First-principles data

crystal; symmetry; method; B 2p electron count per atom (filled states); occupied B 2p band center relative to the Fermi level [eV]
Co6Sn4B; No. 194; r²SCAN; 2.7; -4.69